Computed values

Crystal  Space group  Functional  Result
BiAc₂K₃S₆  C2/m  r²SCAN+rVV10  formation energy relative to the convex hull 3 meV/atom; cohesive energy of the solid 4.40 eV atom⁻¹; mass density 4.58 g/cm³; formation energy with SOC -1.744 eV atom⁻¹
Al₄AuPd  P4/mmm  r2SCAN  resistivity × MFP, worst axis 10.9 ×10⁻¹⁶ Ω m²